First-principles data

Q: What does r2SCAN+rVV10 give for Ga2SbOCl7 (P21/m)?
A: The n(Ga 4s) per atom summed over filled states is 0.8, the occupied Ga 4s band centre relative to the VBM is -7.27 eV, the n(Ga 4p) per atom summed over filled states is 0.8, the occupied Ga 4p band centre relative to the VBM is -2.75 eV, the n(Sb 5s) per atom summed over filled states is 1.8 and the occupied Sb 5s band centre relative to the VBM is -6.30 eV.

Task: estimate the r2SCAN result for β-ditantalum nitride (at 600 K) (remark: metallic, and in good metals electrons carry most of the heat; by r2SCAN, their part is 25 W/(m K) at 300 K; the lattice part leaves out scattering by electrons, so may be too high).
Answer: lattice thermal conductivity (κl) along [100] 18 W m⁻¹ K⁻¹, κL along b 18 W m⁻¹ K⁻¹ and lattice thermal conductivity along the c axis 13 W m⁻¹ K⁻¹